Simulation summary

At the r2SCAN level, SrRhZnSn2 [#129] shows an elastic modulus c11 of 106 GPa, an elastic modulus c12 of 39.2 GPa, an elastic modulus c13 of 63.5 GPa, an elastic modulus c33 of 111 GPa, an elastic modulus c44 of 17.9 GPa and an elastic modulus c66 of 22.0 GPa.

At the r2SCAN+rVV10 level, CsCl-type HoMg(110)/orthorhombic CaZrO3(010) shows a shortest nearest-neighbor distance across the interface of 2.10 Å and an interface dipole Δ of 1.39 eV.

At the r2SCAN level, ordered MgSe0.5S0.5 [#156] shows a compressive thermal stress along a per unit temperature rise in a fixed cell at 300 K of 0.98 MPa/K, a ∂P_b/∂T at constant strain at 300 K of 0.98 MPa/K and a thermal pressure coefficient along the c axis at 300 K of 0.78 MPa/K.

At the r2SCAN level, a Cu atom occupying an In lattice site (11-fold site) in Ni2In3 [#164] (1 of 18 replaced) shows an a-axis lattice constant of 4.366 Å, a cell length c of 5.250 Å, an avg. dopant–NN distance (11 neighbors) of 2.801 Å and a change in cell volume per atom of -1.509 %.

According to r2SCAN, Co6Si2B [#44] has a magnetic moment of 0.75 μB/atom.

According to PBEsol+DMFT at 600 K with a fixed double counting, paramagnetic, Mn3N [#182] has a paramagnetic DMFT band gap of 0.0 eV, a maximum root-mean-square z component of the instantaneous local moment in DMFT of 3.50 Bohr magnetons and a largest long-lived local moment along one axis in paramagnetic DMFT of 3.20 Bohr magnetons.

At the Boltzmann equation in the hybrid HSE06 level, MgBeSe2 [#122] shows a κ_C/(κ_P + κ_C) at 300 K (phonon BTE, HSE06) of 0.76 %, a ratio of maximum to minimum directional lattice thermal conductivity at 300 K from the Boltzmann transport equation with HSE06 of 1.16, a smallest principal value of the HSE06 BTE lattice thermal conductivity tensor at 300 K of 17.30 W/(m·K), a mean fractional phonon linewidth ⟨Γ/ω⟩ at T = 300 K from HSE06 of 0.6 % and a HSE06 lattice thermal conductivity κ_lat at 300 K, averaged over x, y and z of 19.15 W/(m·K).

According to r2SCAN+D3(BJ), C2N2O6S2 [#15] (under an applied pressure of 3 GPa) has an a-axis lattice constant of 6.478 Å, a cell parameter along the b axis of 7.513 Å, a cell length c of 11.13 Å, a theoretical density of 2.610 g cm⁻³, a mean nearest-neighbour distance of 1.349 Å and a min. C–1NN distance of 1.278 Å.

According to r2SCAN+rVV10, the (101) surface of BaSe3 [P-421m] (ending in Se over Ba, Se and Se, from the bulk band edges) has a surface IP of 4.86 eV.

At the HSE06 level, AgTaPt2 [Pmm2] shows a DOS within ~0.2 eV of E_F of 0.458 states/eV per atom and an average v_F of 6.069 10⁵ m/s.

According to r2SCAN+rVV10, Ca5Sb3F [I4/mcm] (at 300 K) has a lattice thermal conductivity κ_L of 1.3 W/(m·K), a phonon thermal conductivity of the isotopically pure crystal of 1.3 W/(m·K), a lattice contribution to the thermal conductivity with 100 nm grains of 1.1 W/(m·K), a phonon thermal diffusivity of 0.88 mm²/s, a C_V/V of 1.44 MJ/(m³ K) and an anharmonic linewidth/frequency (heat-capacity-weighted, %) of 2.5.

According to r2SCAN+rVV10 shifted to the HSE06 gap, KPbP [#186] has a calculated absorption threshold measured from the band-gap energy of 0.12 eV, a direct-transition absorption onset at α = 10 × 10⁴ cm⁻¹ of 2.03 eV, a direct absorption coefficient at 589 nm of 12 per μm and an ideal PCE at 0.5 μm absorber thickness (direct transitions only) of 25.1 %.

According to r2SCAN+U, CuMnPu2O8 [#65] has a magnetic moment of 0.67 μB/atom.

At the r2SCAN+rVV10 level, C10H18BrNO4S [#4] shows an elastic modulus c11 of 39.0 GPa, an elastic modulus c12 of 12.8 GPa, an elastic modulus c13 of 11.3 GPa, an elastic modulus c22 of 34.0 GPa, an elastic modulus c23 of 13.6 GPa and an elastic modulus c33 of 20.6 GPa.

According to r2SCAN, MgHf2Zr [P4mm] has a calculated E_gap of 0.00 eV.

According to r2SCAN, the (110) face of LiFeSiO4 [#20] has a surface IP of 5.94 eV.

At the r2SCAN+rVV10 level, NiRhTe4 [#12] (remark: metallic, and in good metals electrons carry most of the heat) shows a K/G of 2.07, a longitudinal speed of sound of 3.37 km/s, a shear wave velocity of 1.83 km/s, a Debye-averaged speed of sound of 2.04 km/s, a Debye characteristic temperature of 212 K and a lower limit of lattice thermal conductivity of 0.48 W/(m·K).

According to r2SCAN, Ru2O5 [#15] has a D(E_F) of 0.053 per eV per atom.

At the HSE06 level, stannite Cu2ZnGeS4 [I-42m] (-1.5% biaxial strain in the (001) plane) shows a min. optical phonon freq. at Γ (imag. as negative) of 81.84 cm-1.

At the r2SCAN level, Mg9Si5 [R32] shows a shortest Si–Si bond length of 2.47 Å and a first-neighbor distance r(Mg–Si) of 2.64 Å.

At the rSCAN level, Co3PdC [#221] shows a DOS within ~0.2 eV of E_F of 0.578 states/eV per atom, a spin polarization P close to the Fermi level of -58.60 % and a highest spin moment of any atom of 1.803 Bohr magnetons.

At the r2SCAN+SOC level, holes in Ag2InBSe4 [I-4] (remark: The undoped crystal's own electrons and holes change the coefficient by 10 μV/K or more up to 10¹⁸ per cm³ at 900 K, and the second set's often at heavier doping and lower temperature too. Those values hang on the gap, and on giving electrons and holes the same relaxation time. r2SCAN usually makes a gap too narrow. HSE06 gives these bands a gap of 1.51 eV) shows a Seebeck coefficient at 300 K and a carrier concentration of 1e+18 cm⁻³ of 600 μV K⁻¹, a Seebeck coefficient at 300 K and a carrier concentration of 1e+19 cm⁻³ of 404 μV K⁻¹, a Seebeck coefficient at 300 K and a carrier concentration of 1e+20 cm⁻³ of 224 μV K⁻¹ and a Seebeck coefficient at 300 K and a carrier concentration of 1e+21 cm⁻³ of 98 μV K⁻¹.

According to r2SCAN+rVV10 with HSE06 band edges, 1L-WSi2N4 in contact with Al(110) (remark: this method failed a lab check: a barrier's change between two contacts, against spectra) has a φ_Bn of 0.833 eV and a φ_Bp of 1.86 eV.

According to r2SCAN, Mg4IrPtSi2 [P-6m2] has a calculated E_gap of 0.00 eV.